{"formula": "Pb2NbIrO6", "sg": "Fm-3m, No. 225", "xc": "BLYP", "cell volume V (Z = 4) [Å³]": 551.0}
{"formula": "Pb4SnTe5", "sg": "C2/m, No. 12", "xc": "MACE-MPA-0 (machine-learned potential)", "cell volume V (Z = 2) [Å³]": 697.6}
{"formula": "Pb2ScNbO6", "sg": "P4/mmm, No. 123", "xc": "MACE-MPA-0 (machine-learned potential)", "cell volume V (Z = 1) [Å³]": 139.5, "volume per atom [Å³]": 13.95}
{"formula": "AgSn", "sg": "P-3m1", "xc": "DFT (r2SCAN)", "cell volume V (Z = 2) [Å³]": 89.82}
{"formula": "VGe2", "sg": "I4/mmm, No. 139", "xc": "vdW-DF3-opt1", "cell volume V (Z = 2) [Å³]": 86.54, "volume per atom [Å³]": 14.42}
{"formula": "Mg2PbBiBr3", "sg": "P4/mmm, No. 123", "xc": "DFT (PBE)", "cell volume V [Å³]": 226.0, "number of atoms in the cell": 7}
{"formula": "Mg2CuCd", "sg": "Fm-3m, No. 225", "xc": "SevenNet-0 (machine-learned potential)", "cell volume V (16 atoms) [Å³]": 292.8}
{"formula": "rock-salt LaSe", "xc": "r2SCAN+rVV10", "cell volume V (8 atoms) [Å³]": 225.1}
{"formula": "Mo2CB", "sg": "R-3m, No. 166", "xc": "DFT-LDA", "cell volume V (hexagonal axes) [Å³]": 125.7, "number of atoms in the cell": 12, "volume per atom [Å³]": 10.47}
{"formula": "NiZrSe5", "sg": "P21/m, No. 11", "xc": "r2SCAN+rVV10", "cell volume V (Z = 6) [Å³]": 933.2}
{"formula": "In2GaAlAs4", "sg": "Cm", "xc": "PET-OMat-S (machine-learned potential)", "cell volume V [Å³]": 425.8, "number of atoms in the cell": 16, "volume per atom [Å³]": 26.61}
{"formula": "Al6S2OSe6", "sg": "Imm2, No. 44", "xc": "hybrid DFT (HSE06)", "cell volume V (Z = 2) [Å³]": 722.3, "volume per atom [Å³]": 24.08}